At the r2SCAN level, rhombohedral ordered Hf0.75Zr0.25N (R-3m) shows a cell volume (hexagonal axes, 24 atoms) of 281.0 Å³.
At the HSE06 level, monoclinic Cd5SSeTe3 (Cm) shows a volume of the conventional unit cell (20 atoms) of 636.4 Å³ and a volume per atom of 31.82 Å³.